{"compound": "L21 GaCo₂Ti", "method": "GAM", "elastic Debye temperature [K]": 526.8}
{"compound": "Al₂Mg₃O₆", "space_group": "R3m", "method": "PBEsol", "elastic Debye temperature [K]": 629.0}